DFT results

| Formula | Space group | Functional | LTC in the direction of easiest heat flow at 300 K from the phonon Boltzmann equation at the r2SCAN level [W/(m K)] |
|---|---|---|---|
| MgZrN₂ | I4₁/amd, No. 141 | r2SCAN meta-GGA | 13.02 |